Simulation summary

Task: estimate the r2SCAN result for In<sub>3</sub>MgSr (space group I-4m2).
Answer: ρ(300 K) 19.0 uOhm cm

Task: estimate the PBEsol + SOC result for BaSc2Sb2O (space group P4/mmm).
Answer: ρ(300 K) 51.0 uOhm cm

Task: estimate the r2SCAN result for IrRu<sub>3</sub> (space group P6<sub>3</sub>/mmc).
Answer: ρ(300 K) 7.4 uOhm cm

Task: estimate the PBEsol result for PdPtRuTi (space group Pmmm).
Answer: ρ(300 K) 19.2 uOhm cm

Task: estimate the r2SCAN result for Bi<sub>2</sub>In<sub>5</sub>Te (space group Cm).
Answer: ρ(300 K) 53.8 uOhm cm

Task: estimate the r2SCAN result for Ca<sub>3</sub>Y (space group Pm-3m).
Answer: ρ(300 K) 34.1 uOhm cm

Q: What does r2SCAN give for AgBa<sub>4</sub>RhZn<sub>2</sub> (space group P-6m2)?
A: The ρ(300 K) is 61.0 uOhm cm.

Q: What does PBEsol give for As<sub>2</sub>Si<sub>2</sub>TaTi (space group P4mm)?
A: The ρ(300 K) is 22.3 uOhm cm.